Simulation summary

| crystal | space group | theory | result |
|---|---|---|---|
| WPtGe | P-62m | SevenNet-0 (machine-learned potential) | cell volume (Z = 3) 141.1 Å³ |
| orthorhombic GePS | No. 63 | r²SCAN | cell volume (Z = 8) 578.2 Å³ |
| monoclinic Ag4GeCS6 | No. 8 | r²SCAN | cell volume 540.0 Å³; number of formula units Z 2 |
| monoclinic tellurium tetrachloride (TeCl4) | No. 15 | r²SCAN | cell volume V 2563 Å³; number of atoms in the cell 80 |
| AuPd | P3m1 | vdW-DF3-opt2 | conventional cell volume 64.96 Å³; number of formula units Z 2; volume per atom 16.24 Å³ |
| tetragonal lead manganese oxide (Pb2MnO4) | No. 114 | DFT-LDA | unit cell volume (Z = 8) 798.6 Å³ |
| cubic antiperovskite SnBa3O | - | r²SCAN | volume of the conventional unit cell (Z = 1) 163.2 Å³ |
| cubic intermetallic ScAg2Al | No. 225 | r2SCAN+rVV10 | volume of the conventional unit cell (Z = 4) 278.9 Å³ |
| orthorhombic ordered Mg0.5Zn0.5PbTe2 | No. 25 | vdW-DF3-opt2 | unit cell volume (8 atoms) 307.1 Å³ |
| CuHg3AlO5 | P1 | r2SCAN+rVV10 | unit cell volume 549.2 Å³; number of formula units Z 4 |
| orthorhombic argentous oxide (Ag2O) | No. 74 | SevenNet-l3i5 (machine-learned potential) | volume of the conventional unit cell (12 atoms) 208.0 Å³; volume per atom 17.33 Å³ |
| hexagonal scandium aluminum silicide (ScAlSi) | No. 189 | SG4 | cell volume V 151.1 Å³; number of formula units Z 3 |